Calculated properties

Task: estimate the DFT (r2SCAN) result for Ba3WInP4 (C2/c).
Answer: magnetic moment 0.00 μB/formula unit

Task: estimate the DFT (r2SCAN) result for NiPtSi (P-62m).
Answer: magnetic moment 0.00 μB/formula unit

Task: estimate the DFT (r2SCAN) result for Ta4W3BH (Amm2).
Answer: magnetic moment 0.37 μB/formula unit

Task: estimate the DFT (r2SCAN) result for Zn3HfO5 (Pnma).
Answer: magnetic moment 0.00 μB/formula unit

Task: estimate the DFT (r2SCAN) result for SnAs2 (Pa-3).
Answer: magnetic moment 0.00 μB/formula unit

Q: What does DFT (r2SCAN) give for BaCeTcN4 (P2_1/m)?
A: The magnetic moment is 0.00 μB/formula unit.

Task: estimate the r²SCAN+rVV10 result for AgPbSbSe3 (Cm).
Answer: magnetic moment 0.00 μB/formula unit

Q: What does DFT (r2SCAN) give for skutterudite LaPt4Ge12?
A: The magnetic moment is 0.00 μB/formula unit.

Q: What does HISS give for Mn3Pt (R-3m) (remark: doubtful: the cells may be in different spin or electronic states, so their differences needn't come from the stated change; another spin order may be lower)?
A: The magnetic moment is 11.91 μB/formula unit.

Task: estimate the r²SCAN+U+rVV10 result for Fe2O(AsF6)4F (Pmc2_1).
Answer: magnetic moment 0.00 μB/formula unit

Q: What does DFT (r2SCAN) give for Rb2NaAs (P63/mmc)?
A: The magnetic moment is 0.00 μB/formula unit.

Task: estimate the DFT (r2SCAN) result for BiBO3 (Cc).
Answer: magnetic moment 0.00 μB/formula unit

Q: What does hybrid DFT (HSE06) give for CoPtCuAl5 (P4mm) (remark: another spin order may be lower)?
A: The magnetic moment is 1.11 μB/formula unit.

Task: estimate the DFT (r2SCAN) result for ErMn2Si2 (I4/mmm) (remark: 4f moments left out).
Answer: magnetic moment 0.00 μB/formula unit

Q: What does hybrid DFT (HSE06) give for GdSnN (P4/nmm) (remark: another spin order may be lower)?
A: The magnetic moment is 6.58 μB/formula unit.

Task: estimate the DFT (r2SCAN) result for Li2Si4O9 (Ccc2).
Answer: magnetic moment 0.00 μB/formula unit